DFT results

Within PET-OMAD-S+D3(BJ) (machine-learned potential), a 2D sheet of HfSeS (P3m1) (4 layers) is found to have a cleavage energy of 0.7 J/m2.